{"formula": "SrPdSi3", "sg": "I4mm", "case": "(100) surface, ending in SrPdSi3 over SrPdSi3", "xc": "r²SCAN", "outer atoms move out from slab middle (Sr) [Å]": 0.02, "outer atoms move out from slab middle (Pd) [Å]": -0.16}
{"formula": "CaPdIn2", "sg": "Cmcm", "case": "(001) surface, ending in In over CaPd", "xc": "r²SCAN", "outer atoms move out from slab middle (In) [Å]": -0.05}